Calculated properties

According to SevenNet-0 (machine-learned potential), monoclinic Cs$_3$Tl$_2$GaO$_6$ [C2/m] has a polycrystalline shear modulus in the Voigt-Reuss-Hill approximation of 14.69 GPa, an aggregate Young's modulus Y (VRH) of 41.21 GPa, an excess enthalpy over a mechanical mixture of R$\bar{3}$m CsTlO$_2$ and R$\bar{3}$m CsGaO$_2$ of 4.141 meV atom⁻¹, a ν$_H$ of 0.403, a longitudinal sound velocity v$_l$ (polycrystalline) of 3.447 km/s and a S-wave velocity of the polycrystalline material of 1.391 km/s.